Calculated properties

compound, space group, functional, result
Na2ScCO7P, P2_1/m, r2SCAN, absolute value of eQV_zz/h at the scandium nucleus 9.05 MHz; highest nuclear quadrupole resonance frequency of scandium 1.87 MHz; EFG tensor eigenvalue Vzz for C 3.07 ×10²¹ V/m²; EFG asymmetry parameter η at the C site 0.33; EFG tensor eigenvalue Vzz for P -1.28 ×10²¹ V/m²; EFG asymmetry parameter η at the P site 0.27
CrCa2SrF8, Pmmm, r2SCAN+U, "n(Cr 3d) per atom summed over filled states 4.2; chromium 3d band centre (filled states only, valence band top at zero) -1.37 eV; n(F 2p) per atom summed over filled states 5.8; fluorine 2p band centre (filled states only, valence band top at zero) -5.49 eV"